Computed values

| Formula | Symmetry | Case | Theory | Remark | Result | observed |
|---|---|---|---|---|---|---|
| triclinic NaLi2SbCl8 | P-1 | - | r²SCAN+rVV10 | - | hole mass (at 14° from [011]) 4.4 m_e; hole mass (at 12° from [01−1]) 13 m_e; hole mass (at 6° from the normal to the bc plane) 24 m_e | - |
| monoclinic Al7BN8 | Cm | (021) face, outermost layer N, subsurface Al4N3, from the bulk band edges | HSE06 | - | surface electron affinity 0.59 eV | - |
| tetragonal SrCa2AgN | P4/mmm | - | PET-OMAD-S (machine-learned potential) | - | bulk modulus 46 GPa | - |
| rhombohedral HgGa4As4Se | R3m | - | PET-OMAD-S+D3(BJ) (machine-learned potential) | - | bulk modulus 66 GPa | - |
| rhombohedral Y3Ni7Si2 | R-3m | - | r2SCAN | - | volume 14.5 Å³/atom | - |
| rhombohedral YFeCo2 | R-3m | - | r2SCAN | - | net moment 1.21 μB/atom | - |
| B2 OsSi | - | - | r2SCAN | - | density of states within about 0.4 eV of the Fermi level 0.127 states/eV per atom | - |
| Rh2Si | Pnma | - | r²SCAN+rVV10 | - | density 9.95 g/cm³; energy above competing phases -42 meV/atom; cohesive energy 6.24 eV/atom; states at Fermi level 0.73 per eV per atom | density 9.9 g/cm³ (α-Co2Si type) |
| monoclinic SrPuO4 | C2/m | - | r2SCAN | - | mean phonon frequency 314 cm-1; Debye temperature of the mean phonon frequency 602 K; widest phonon gap 35 cm-1; zero point energy 58.4 meV/atom; isochoric specific heat at 298 K 0.305 J/(g K) | - |
| cubic ordered Ba0.75Sr0.25Au | Im-3m | - | r2SCAN | metallic, and in good metals electrons carry most of the heat | bulk over shear modulus 2.38; longitudinal sound speed 2.59 km/s; transverse sound speed 1.35 km/s; mean sound speed 1.51 km/s; Debye temperature 143 K; minimum lattice thermal conductivity 0.30 W/(m K) | - |
| Cs5U2S4ICl8 | Immm | - | r²SCAN+rVV10 | - | energy of formation -2.02 eV/atom | - |
| monoclinic TlMnSnCl5 | C2/c | - | r²SCAN+U+rVV10 | - | electron mass (along b) 0.87 m_e; electron mass (at 4° from [101]) 1.1 m_e; electron mass (along [10−1]) 2.4 m_e | - |
| orthorhombic Pd2C | Amm2 | - | r2SCAN | - | volume 12.6 Å³/atom | - |
| tetragonal GdYCu2O2S2 | P4mm | - | r2SCAN | - | mean Bader basin volume (Gd) 15.1 Å³; mean Bader basin volume (Y) 13.3 Å³; mean Bader basin volume (Cu) 12.4 Å³; mean Bader basin volume (O) 12.2 Å³; mean Bader basin volume (S) 22.5 Å³ | - |
| trigonal InCuGaF6 | P312 | - | vdW-DF-cx | doubtful: a missing or small moment may come from starting with too little spin, or none | density of states within about 0.2 eV of the Fermi level 0.386 states/eV per atom | - |
| ε-CoSi | - | Pd in dilute solid solution | r2SCAN | it replaces Co; with a chemical potential of -0.71 eV for the replaced atom | heat of solution from its element -0.01 eV | - |
| triclinic BiMnNbO5 | P-1 | - | r²SCAN+U | - | bulk modulus 49 GPa | - |
| InNbO4 | P2/c | Nb vacancy | r²SCAN with HSE06 band edges | further charges may be stable | emission width at 300 K (electron capture at charge -4) 0.67 eV | - |
| trigonal NiAg3In2 | P-3m1 | - | PBEsol | - | lowest optical phonon at the zone centre (negative if imaginary) 50.77 cm⁻¹ | - |
| CdSnP2(110) [I-42d]/BaTiO3(110) [P4mm] heterojunction | - | - | r²SCAN+rVV10 with HSE06 band edges | - | valence offset (film less substrate) 2.98 eV; conduction offset (film less substrate) 0.894 eV | - |
| monoclinic Sr3ScP3 | P21/c | vacancy on the strontium sublattice, Wyck. 4e, frac. coords 0.31 0.74 0.79, defect's lowest-energy growth limit | r²SCAN+rVV10 with HSE06 band edges | further charges may be stable | formation energy with Fermi level in mid gap 2.72 eV | - |
| rhombohedral Ba2Pd6SnP | R-3m | - | r2SCAN | - | permittivity at 633 nm (ε1) 1.4; permittivity at 633 nm (ε2) 16 | - |
| orthorhombic Zr3WN6 | Cmc21 | - | G0W0 from r²SCAN | - | calculated excess of the least direct gap over the band gap by G0W0, before the exciton 0.32 eV | - |
| Sb_Si at the abrupt SiO2/Si(110) interface | - | 1.59 x 10^14 cm^-2 | HSE06 | a nearly equal site gives another shift; includes band bending; an idealized interface; this method failed its lab check | potential step from the dopant (rise of SiO2's bands against Si's) -0.65 eV | - |